Simulation summary

- V2B3 (space group Cmcm): r2SCAN meta-GGA compliance coefficient S11 (0 K) 2.17 1/TPa, compliance coefficient S22 (0 K) 1.59 1/TPa, compliance coefficient S33 (0 K) 1.62 1/TPa, compliance coefficient S12 (0 K) -0.36 1/TPa, compliance coefficient S13 (0 K) -0.38 1/TPa, compliance coefficient S23 (0 K) -0.18 1/TPa